DFT results

r²SCAN predicts that orthorhombic YNiIr₂B₂ in Cmmm has an Y-4d N(E_F) per eV per Y atom of 0.22, a Ni-3d N(E_F) per eV per Ni atom of 0.22, an Ir-5d N(E_F) per eV per Ir atom of 0.39 and a B-2p N(E_F) per eV per B atom of 0.15.
r2SCAN+rVV10 predicts that tetragonal Sr₂SnBiN in P4/mmm has a Sr-4d N(E_F) per eV per Sr atom of 0.12, a Sn-5s N(E_F) per eV per Sn atom of 0.051, a Sn-5p N(E_F) per eV per Sn atom of 0.46, a Bi-6s N(E_F) per eV per Bi atom of 0.040, a Bi-6p N(E_F) per eV per Bi atom of 0.11 and a N-2p N(E_F) per eV per N atom of 0.26.
r²SCAN gives NbNi4Al3 in R-3m a Nb-4d N(E_F) per eV per Nb atom of 1.23, a Ni-3d N(E_F) per eV per Ni atom of 0.56 and an Al-3p N(E_F) per eV per Al atom of 0.24.
r²SCAN predicts that tetragonal SrNi₂P₂ in P4/nmm has a Sr-4d N(E_F) per eV per Sr atom of 0.36, a Ni-3d N(E_F) per eV per Ni atom of 0.83 and a P-3p N(E_F) per eV per P atom of 0.45.
r²SCAN gives tetragonal Sr₅Mg₄Ga₄ in I4/m a Sr-4d N(E_F) per eV per Sr atom of 0.56, a Ga-4s N(E_F) per eV per Ga atom of 0.017 and a Ga-4p N(E_F) per eV per Ga atom of 1.24.
r²SCAN predicts that monoclinic Ca₂ZrNbN₄ in P2/m has a Ca-3d N(E_F) per eV per Ca atom of 0.14, a Zr-4d N(E_F) per eV per Zr atom of 0.24, a Nb-4d N(E_F) per eV per Nb atom of 0.79 and a N-2p N(E_F) per eV per N atom of 0.098.
r²SCAN predicts that GdAg2Zn3 in P6/mmm has a Gd-5d N(E_F) per eV per Gd atom of 1.16, a Gd-4f N(E_F) per eV per Gd atom of 0.061, an Ag-4d N(E_F) per eV per Ag atom of 0.047 and a Zn-3d N(E_F) per eV per Zn atom of 0.008.
r²SCAN gives MgIr3B4 in Cmcm an Ir-5d N(E_F) per eV per Ir atom of 0.23 and a B-2p N(E_F) per eV per B atom of 0.11.
r²SCAN gives tetragonal NbCo₉Al₂ in P4/mmm a Nb-4d N(E_F) per eV per Nb atom of 1.09, a Co-3d N(E_F) per eV per Co atom of 0.55 and an Al-3p N(E_F) per eV per Al atom of 0.30.
r²SCAN gives Y2RuZn6 in P-3m1 an Y-4d N(E_F) per eV per Y atom of 1.14, a Ru-4d N(E_F) per eV per Ru atom of 0.72 and a Zn-3d N(E_F) per eV per Zn atom of 0.012.
r²SCAN gives V2Ni6Ru in C2/m a V-3d N(E_F) per eV per V atom of 0.87, a Ni-3d N(E_F) per eV per Ni atom of 0.87 and a Ru-4d N(E_F) per eV per Ru atom of 0.91.
r²SCAN gives tetragonal HfAgAu in I4mm a Hf-5d N(E_F) per eV per Hf atom of 0.63, an Ag-4d N(E_F) per eV per Ag atom of 0.036 and an Au-5d N(E_F) per eV per Au atom of 0.057.
r²SCAN gives Pd6Cu5Ga in Cmmm a Pd-4d N(E_F) per eV per Pd atom of 0.14, a Cu-3d N(E_F) per eV per Cu atom of 0.14, a Ga-4s N(E_F) per eV per Ga atom of 0.064 and a Ga-4p N(E_F) per eV per Ga atom of 0.28.
r²SCAN predicts that tetragonal VRh₂Pd in P4/mmm has a V-3d N(E_F) per eV per V atom of 1.05, a Rh-4d N(E_F) per eV per Rh atom of 0.96 and a Pd-4d N(E_F) per eV per Pd atom of 0.60.
r²SCAN predicts that rhombohedral Y₃Fe₇Cu₂ in R-3m has an Y-4d N(E_F) per eV per Y atom of 0.62, a Fe-3d N(E_F) per eV per Fe atom of 0.64 and a Cu-3d N(E_F) per eV per Cu atom of 0.17.
r²SCAN predicts that trigonal HfAl₄C₄ in P-3m1 has a Hf-5d N(E_F) per eV per Hf atom of 0.16, an Al-3p N(E_F) per eV per Al atom of 0.010 and a C-2p N(E_F) per eV per C atom of 0.21.
r²SCAN predicts that hexagonal Ta₂NiZn₃ in P6₃/mmc has a Ta-5d N(E_F) per eV per Ta atom of 1.16, a Ni-3d N(E_F) per eV per Ni atom of 0.77 and a Zn-3d N(E_F) per eV per Zn atom of 0.023.
r²SCAN predicts that orthorhombic Ta₂IrB₂ in Immm has a Ta-5d N(E_F) per eV per Ta atom of 0.61, an Ir-5d N(E_F) per eV per Ir atom of 0.62 and a B-2p N(E_F) per eV per B atom of 0.099.
r²SCAN gives monoclinic W₆Mo₃Cr in P2₁/m a W-5d N(E_F) per eV per W atom of 0.30, a Mo-4d N(E_F) per eV per Mo atom of 0.50 and a Cr-3d N(E_F) per eV per Cr atom of 0.80.
r²SCAN gives hexagonal Nb₆NiAs₂ in P-62m a Nb-4d N(E_F) per eV per Nb atom of 0.99, a Ni-3d N(E_F) per eV per Ni atom of 0.73, an As-4s N(E_F) per eV per As atom of 0.014 and an As-4p N(E_F) per eV per As atom of 0.12.
r²SCAN gives rhombohedral YMg₃Ni₈ in R3m an Y-4d N(E_F) per eV per Y atom of 0.77 and a Ni-3d N(E_F) per eV per Ni atom of 1.16.
r²SCAN gives Sr2Pd4Bi3As in P-4m2 a Sr-4d N(E_F) per eV per Sr atom of 0.37, a Pd-4d N(E_F) per eV per Pd atom of 0.31, a Bi-6s N(E_F) per eV per Bi atom of 0.032, a Bi-6p N(E_F) per eV per Bi atom of 0.58, an As-4s N(E_F) per eV per As atom of 0.092 and an As-4p N(E_F) per eV per As atom of 0.41.
r²SCAN gives monoclinic Fe₃NiP₈ in P2/m a Fe-3d N(E_F) per eV per Fe atom of 0.26, a Ni-3d N(E_F) per eV per Ni atom of 0.099 and a P-3p N(E_F) per eV per P atom of 0.071.
r²SCAN gives tetragonal Ti₅PtZn₄ in P4/mmm a Ti-3d N(E_F) per eV per Ti atom of 0.75, a Pt-5d N(E_F) per eV per Pt atom of 0.30 and a Zn-3d N(E_F) per eV per Zn atom of 0.009.
r²SCAN predicts that monoclinic La₄NiGe₂ in P2₁/m has a La-5d N(E_F) per eV per La atom of 0.56, a La-4f N(E_F) per eV per La atom of 0.053, a Ni-3d N(E_F) per eV per Ni atom of 0.19, a Ge-4s N(E_F) per eV per Ge atom of 0.012 and a Ge-4p N(E_F) per eV per Ge atom of 0.11.
r²SCAN predicts that orthorhombic Sr₂Au₃Ga₄Si₂ in Cmmm has a Sr-4d N(E_F) per eV per Sr atom of 0.36, an Au-5d N(E_F) per eV per Au atom of 0.079, a Ga-4s N(E_F) per eV per Ga atom of 0.055, a Ga-4p N(E_F) per eV per Ga atom of 0.33 and a Si-3p N(E_F) per eV per Si atom of 0.35.
r²SCAN predicts that tetragonal Au₂AgAl in P4/mmm has an Au-5d N(E_F) per eV per Au atom of 0.072, an Ag-4d N(E_F) per eV per Ag atom of 0.044 and an Al-3p N(E_F) per eV per Al atom of 0.27.
r²SCAN gives tetragonal Sc₅Co₂As in I4/mcm a Sc-3d N(E_F) per eV per Sc atom of 0.84, a Co-3d N(E_F) per eV per Co atom of 0.57, an As-4s N(E_F) per eV per As atom of 0.011 and an As-4p N(E_F) per eV per As atom of 0.072.
r²SCAN gives cubic NaHoPd₆O₈ in Pm-3 a Ho-5d N(E_F) per eV per Ho atom of 0.004, a Pd-4d N(E_F) per eV per Pd atom of 0.28 and an O-2p N(E_F) per eV per O atom of 0.053.
r²SCAN gives La4YMg in P4/mmm a La-5d N(E_F) per eV per La atom of 0.86, a La-4f N(E_F) per eV per La atom of 0.090 and an Y-4d N(E_F) per eV per Y atom of 0.75.
r2SCAN+rVV10 predicts that triclinic C₃₂H₁₆CuF₁₂N₈Sb₂ in P-1 has a F-2p N(E_F) per eV per F atom of 0.001.
r²SCAN predicts that Y2MgGa3 in Fmmm has an Y-4d N(E_F) per eV per Y atom of 0.80, a Ga-4s N(E_F) per eV per Ga atom of 0.018 and a Ga-4p N(E_F) per eV per Ga atom of 0.24.